Simulation summary

Task: estimate the r2SCAN+U+rVV10 result for Ca1 Cl6 In2 Mn1 (R-3, rhombohedral).
Answer: net spin moment 0.00 μ_B/atom

Q: What does r2SCAN+rVV10 give for C12H14FeN4O6 (P-1, triclinic)?
A: The net spin moment is 0.00 μ_B/atom.

Q: What does DFT (PBEsol) give for rutile VO2 (+2% strain along [110], no Poisson relaxation)?
A: The net spin moment is 0.33 μ_B/atom.

Task: estimate the rev-vdW-DF2 result for Bi1 Te1 (P-3m1, trigonal).
Answer: net spin moment 0.00 μ_B/atom

Q: What does PBEsol+SOC give for Mg1 Mn4 S4 Te1 (I-4m2, tetragonal)?
A: The net spin moment is 1.96 μ_B/atom.

Q: What does r2SCAN meta-GGA give for Al1 Ge1 O3 (P-31m, trigonal)?
A: The net spin moment is 0.00 μ_B/atom.

Q: What does LAK give for LaCoNb2O7Br (P4/mmm) (+1.5% biaxial strain in the (001) plane)?
A: The net spin moment is 0.25 μ_B/atom.

Task: estimate the r2SCAN meta-GGA result for Co4 Ir5 (I4/mmm, tetragonal).
Answer: net spin moment 0.00 μ_B/atom

Task: estimate the r2SCAN+rVV10 result for Mo2 O5 Sn1 (Cc, monoclinic).
Answer: net spin moment 0.00 μ_B/atom

Q: What does PBE+D3 give for D022 TaPd3 (I4/mmm, tetragonal)?
A: The net spin moment is 0.00 μ_B/atom.

Q: What does r2SCAN meta-GGA give for Ti5NiRu4 (P4/mmm)?
A: The net spin moment is 0.00 μ_B/atom.

Q: What does r2SCAN+rVV10 give for Zr3AsTe3 (P21/m)?
A: The net spin moment is 0.00 μ_B/atom.

Q: What does r2SCAN+U give for B6 Co4 O13 (I-43m, cubic)?
A: The net spin moment is 0.00 μ_B/atom.

Task: estimate the DFT (PBEsol) result for CaCoF6 (R-3m) (on the lattice of BaCoF6).
Answer: net spin moment 0.12 μ_B/atom

Q: What does HSE06 hybrid DFT give for Bi2 Ca1 Mn2 (P21/m, monoclinic) (remark: not the ground state)?
A: The net spin moment is 1.97 μ_B/atom.

Task: estimate the r2SCAN+rVV10 result for C26H22CuN8O12 (P-1, triclinic).
Answer: net spin moment 0.01 μ_B/atom

Q: What does r2SCAN meta-GGA give for B2 S1 (P-3m1, trigonal)?
A: The net spin moment is 0.00 μ_B/atom.

Q: What does r2SCAN meta-GGA give for Hf1 Mn1 Ru2 (Fm-3m, cubic)?
A: The net spin moment is 0.00 μ_B/atom.

Q: What does r2SCAN meta-GGA give for As1 O4 V1 (P21/c, monoclinic)?
A: The net spin moment is 0.33 μ_B/atom.

Q: What does r2SCAN meta-GGA give for O5 Rh1 Sr3 (P4/mbm, tetragonal) (remark: the magnetic order is undecided)?
A: The net spin moment is 0.11 μ_B/atom.

Q: What does HSE06+D3 give for Br2 Cd3 Cl2 H2 O2 (R-3m, rhombohedral)?
A: The net spin moment is 0.00 μ_B/atom.

Task: estimate the r2SCAN meta-GGA result for Al1 Ga1 O2 (R-3m, rhombohedral).
Answer: net spin moment 0.00 μ_B/atom

Q: What does r2SCAN meta-GGA give for Au1 Fe3 Pd12 (P4/mmm, tetragonal)?
A: The net spin moment is 0.88 μ_B/atom.

Q: What does r2SCAN meta-GGA give for Mn1 Sn3 (P-1, triclinic)?
A: The net spin moment is 0.00 μ_B/atom.

Task: estimate the DFT-LDA result for CoPtCu (Imm2).
Answer: net spin moment 0.67 μ_B/atom

Q: What does r2SCAN+rVV10 give for Na2NpSnSe4 (P2/m)?
A: The net spin moment is 0.00 μ_B/atom.

Q: What does r2SCAN meta-GGA give for Cu1 Ge1 P1 S1 (Pca21, orthorhombic)?
A: The net spin moment is 0.00 μ_B/atom.

Task: estimate the r2SCAN meta-GGA result for Sr2YPtO6 (Fm-3m).
Answer: net spin moment 0.10 μ_B/atom

Task: estimate the r2SCAN+U+rVV10 result for Ce1 I8 Mn2 (C2/m, monoclinic).
Answer: net spin moment 0.00 μ_B/atom

Task: estimate the r2SCAN meta-GGA result for Fe6 Sn6 Zr1 (P6/mmm, hexagonal).
Answer: net spin moment 0.00 μ_B/atom

Q: What does LAK give for Ba1 O4 Ru1 (I41/a, tetragonal) (remark: not the ground state)?
A: The net spin moment is 0.33 μ_B/atom.

Task: estimate the PBE0 result for kagome metal CsTi3Bi5.
Answer: net spin moment 0.00 μ_B/atom